First-principles data

InFe3Ir4O14 (space group R-3m) / PET-OMat-S (machine-learned potential) (remark: not the ground state) / volume of the conventional unit cell (hexagonal axes, 66 atoms) 729.1 Å³
triclinic SnPb₅O₈ (space group P-1) / rev-vdW-DF2 / volume of the conventional unit cell 254.6 Å³ / number of formula units Z 1
cubic Na₂InSn (space group F-43m) / SevenNet-l3i5 (machine-learned potential) / volume of the conventional unit cell (Z = 4) 436.2 Å³
monoclinic Sb₂STe₂ (space group Cm) / rev-vdW-DF2 / volume of the conventional unit cell 603.7 Å³ / number of atoms in the cell 20
rhombohedral TaTiCSi (space group R3m) / PET-OMAD-S (machine-learned potential) / volume of the conventional unit cell (hexagonal axes) 158.5 Å³ / number of formula units Z 3
tetragonal La₃Zn₂Si (space group P4/mmm) / SG4 / volume of the conventional unit cell 148.6 Å³ / number of atoms in the cell 6
tetragonal ordered In₀.₂Ga₀.₈As₀.₄Sb₀.₆ (space group I-4m2) / DFT-PBEsol / volume of the conventional unit cell (20 atoms) 545.7 Å³
tetragonal ordered Sc₀.₅Ga₀.₂₅Al₀.₂₅N (space group P4mm) / DFT-PBEsol / volume of the conventional unit cell (8 atoms) 81.24 Å³
InB3N4 (space group Pmm2) / rev-vdW-DF2 / volume of the conventional unit cell 91.23 Å³ / number of atoms in the cell 8 / volume per atom 11.40 Å³
tetragonal Cu₉In₂Ge (space group P4/mmm) / DFT-r2SCAN / volume of the conventional unit cell (Z = 1) 159.8 Å³
NbGeAs (space group Pnma) / DFT-r2SCAN / volume of the conventional unit cell 204.5 Å³ / number of atoms in the cell 12
rhombohedral SrHf₄S₈ (space group R-3m) / DFT-r2SCAN / volume of the conventional unit cell (hexagonal axes, 39 atoms) 968.4 Å³
hexagonal Cs₂Zn₃N₂O (space group P6/mmm) / DFT-PBE / volume of the conventional unit cell 243.3 Å³ / number of atoms in the cell 8
rhombohedral Hf₃SeS₅ (space group R3) / optB88-vdW / volume of the conventional unit cell (hexagonal axes, 27 atoms) 607.6 Å³
orthorhombic VCr₂B₄ (space group Immm) / DFT-r2SCAN / volume of the conventional unit cell 114.4 Å³ / number of atoms in the cell 14
h-MgO / DFT-r2SCAN / volume of the conventional unit cell (Z = 2) 44.01 Å³ / volume per atom 11.00 Å³
triclinic Li₄Ge₂S₃O₃ (space group P1) / DFT-HSE06 / volume of the conventional unit cell 175.6 Å³ / number of atoms in the cell 12
monoclinic TlSr₁₆Hf₇O₃₂ (space group P2/m) / DFT-r2SCAN / volume of the conventional unit cell (Z = 1) 859.6 Å³
monoclinic Li₂Ga₂SiS₆ (space group Cc) / DFT-r2SCAN / volume of the conventional unit cell (44 atoms) 913.4 Å³ / volume per atom 20.76 Å³
half-Heusler ErPtSb / DFT-r2SCAN / volume of the conventional unit cell 280.4 Å³ / number of formula units Z 4
MgCdSe2 (space group I-42d) / DFT-r2SCAN / volume of the conventional unit cell (16 atoms) 439.6 Å³ / volume per atom 27.48 Å³
SrMn4Sb5 (space group P-6m2) / DFT-r2SCAN / volume of the conventional unit cell (Z = 1) 244.5 Å³ / volume per atom 24.45 Å³
tetragonal Au₃Mn₂ (space group I4/mmm) / DFT-r2SCAN (remark: not the ground state) / volume of the conventional unit cell 166.8 Å³ / number of formula units Z 2
monoclinic ordered Sn₀.₇₅Si₀.₂₅O₂ (space group P2) / DFT-PBEsol / volume of the conventional unit cell (12 atoms) 129.5 Å³